Simulation summary

At the r2SCAN+SOC level, MnMg3O4 (space group I4/mmm) shows a MAE per unit volume of 0.047 MJ/m³ and a magnetocrystalline energy of 0.023 meV per magnetic atom.
At the r2SCAN+SOC level, Pt12Ni6Mn (space group R-3) shows a MAE per unit volume of 0.22 MJ/m³, a magnetocrystalline energy of 0.051 meV per magnetic atom and a total spin magnetisation (μ₀M_spin) of 0.59 T.
According to r2SCAN+SOC, rock-salt CrN (space group Fm-3m) has a MAE per unit volume of 0.31 MJ/m³ and a magnetocrystalline energy of 0.035 meV per magnetic atom.
At the r2SCAN+SOC level, MnZnN (space group R3m) shows a MAE per unit volume of 0.54 MJ/m³ and a magnetocrystalline energy of 0.12 meV per magnetic atom.
At the r2SCAN+SOC level, CoFe5 (space group P-1) shows a MAE per unit volume of 0.086 MJ/m³, a magnetocrystalline energy of 0.0062 meV per magnetic atom, an anisotropy field B_a of 0.086 T, a hardness parameter κ of 0.13, an upper bound on (BH)_max of 165 kJ/m³ and a total spin magnetisation (μ₀M_spin) of 2.51 T.
At the r2SCAN+SOC level, double perovskite Ti2MnCaO6 (space group P42mc) shows a MAE per unit volume of 0.13 MJ/m³ and a magnetocrystalline energy of 0.087 meV per magnetic atom.
According to r2SCAN+SOC, MoCoRu2 (space group P4/mmm) has a MAE per unit volume of 0.35 MJ/m³ and a magnetocrystalline energy of 0.12 meV per magnetic atom.
At the r2SCAN+SOC level, AlFe6Ge (space group P4/mmm) shows a MAE per unit volume of 1.98 MJ/m³, a magnetocrystalline energy of 0.20 meV per magnetic atom, an anisotropy field B_a of 2.7 T, a hardness parameter κ of 0.87, an upper bound on (BH)_max of 652 kJ/m³ and a total spin magnetisation (μ₀M_spin) of 1.81 T.
At the r2SCAN+SOC level, HfMn2 (space group P63/mmc) shows a MAE per unit volume of 1.09 MJ/m³ and a magnetocrystalline energy of 0.16 meV per magnetic atom.
At the r2SCAN+SOC level, In3MnY3Ge2 (space group P-62m) shows a MAE per unit volume of 0.32 MJ/m³ and a magnetocrystalline energy of 0.41 meV per magnetic atom.
At the r2SCAN+SOC level, Cr2Ni9Zn (space group P4/mmm) shows a MAE per unit volume of 0.35 MJ/m³, a magnetocrystalline energy of 0.096 meV per magnetic atom, an anisotropy field B_a of 3.7 T, a hardness parameter κ of 2.80, an upper bound on (BH)_max of 11 kJ/m³ and a total spin magnetisation (μ₀M_spin) of 0.24 T.
At the r2SCAN+SOC level, Ni10MgCa (space group Pmmm) shows a MAE per unit volume of 0.93 MJ/m³, a magnetocrystalline energy of 0.090 meV per magnetic atom, an anisotropy field B_a of 6.0 T, a hardness parameter κ of 2.78, an upper bound on (BH)_max of 30 kJ/m³ and a total spin magnetisation (μ₀M_spin) of 0.39 T.
At the r2SCAN+SOC level, Zn3Mn (space group P63/mmc) shows a MAE per unit volume of -0.055 MJ/m³, a magnetocrystalline energy of -0.019 meV per magnetic atom and a total spin magnetisation (μ₀M_spin) of 0.73 T.
According to r2SCAN+SOC, FeHfAs (space group Pnma) has a MAE per unit volume of 2.47 MJ/m³ and a magnetocrystalline energy of 0.72 meV per magnetic atom.
At the r2SCAN+SOC level, RuScBa2O6 (space group Fm-3m) shows a MAE per unit volume of 0.15 MJ/m³ and a magnetocrystalline energy of 0.13 meV per magnetic atom.
According to r2SCAN+SOC, Ru2Mn (space group C2/m) has a MAE per unit volume of 1.52 MJ/m³ and a magnetocrystalline energy of 0.38 meV per magnetic atom.
At the r2SCAN+SOC level, TiFe3O6 (space group P1) shows a MAE per unit volume of 0.97 MJ/m³, a magnetocrystalline energy of 0.21 meV per magnetic atom, an anisotropy field B_a of 5.4 T, a hardness parameter κ of 2.45, an upper bound on (BH)_max of 40 kJ/m³ and a total spin magnetisation (μ₀M_spin) of 0.45 T.
According to r2SCAN+SOC, CrCs3F6 (space group C2/m) has a MAE per unit volume of 0.0007 MJ/m³, a magnetocrystalline energy of 0.0010 meV per magnetic atom and a total spin magnetisation (μ₀M_spin) of 0.17 T.
At the r2SCAN+SOC level, Ga2Co2La (space group I4/mmm) shows a MAE per unit volume of 0.53 MJ/m³ and a magnetocrystalline energy of 0.15 meV per magnetic atom.
According to r2SCAN+SOC, Co5Nb (space group Cmmm) has a MAE per unit volume of 0.59 MJ/m³, a magnetocrystalline energy of 0.052 meV per magnetic atom, an anisotropy field B_a of 1.4 T, a hardness parameter κ of 0.80, an upper bound on (BH)_max of 231 kJ/m³ and a total spin magnetisation (μ₀M_spin) of 1.08 T.
According to r2SCAN+SOC, Mn2ZrC2 (space group P-3m1) has a MAE per unit volume of -1.06 MJ/m³ and a magnetocrystalline energy of -0.18 meV per magnetic atom.
According to r2SCAN+SOC, RhCoBaO6 (space group P1) has a MAE per unit volume of 2.13 MJ/m³ and a magnetocrystalline energy of 0.84 meV per magnetic atom.
According to r2SCAN+SOC, FeNiPt6 (space group P4/mmm) has a MAE per unit volume of -0.86 MJ/m³, a magnetocrystalline energy of -0.31 meV per magnetic atom and a total spin magnetisation (μ₀M_spin) of 0.63 T.
According to r2SCAN+SOC, CoMnZrHf (space group P4mm) has a MAE per unit volume of 2.30 MJ/m³ and a magnetocrystalline energy of 0.49 meV per magnetic atom.
At the r2SCAN+SOC level, Zr2Co2Pt (space group P4/mbm) shows a MAE per unit volume of -1.18 MJ/m³, a magnetocrystalline energy of -0.29 meV per magnetic atom and a total spin magnetisation (μ₀M_spin) of 0.22 T.
At the r2SCAN+SOC level, InNiCo2C (space group P4/mmm) shows a MAE per unit volume of -0.50 MJ/m³ and a magnetocrystalline energy of -0.087 meV per magnetic atom.
At the r2SCAN+SOC level, Mn8N (space group P42/mnm) shows a MAE per unit volume of 0.33 MJ/m³ and a magnetocrystalline energy of 0.031 meV per magnetic atom.
At the r2SCAN+SOC level, AlCrRu2 (space group P4/mmm) shows a MAE per unit volume of 1.58 MJ/m³ and a magnetocrystalline energy of 0.52 meV per magnetic atom.
According to r2SCAN+SOC, GaFe6Ti (space group P4/mmm) has a MAE per unit volume of -1.01 MJ/m³, a magnetocrystalline energy of -0.10 meV per magnetic atom and a total spin magnetisation (μ₀M_spin) of 1.55 T.
According to r2SCAN+SOC, Ni5Pd2Pt5 (space group C2/m) has a MAE per unit volume of 2.11 MJ/m³, a magnetocrystalline energy of 0.43 meV per magnetic atom, an anisotropy field B_a of 10 T, a hardness parameter κ of 3.13, an upper bound on (BH)_max of 54 kJ/m³ and a total spin magnetisation (μ₀M_spin) of 0.52 T.
According to r2SCAN+SOC, In2MnCuTe4 (space group I-42m) has a MAE per unit volume of -0.045 MJ/m³, a magnetocrystalline energy of -0.072 meV per magnetic atom and a total spin magnetisation (μ₀M_spin) of 0.19 T.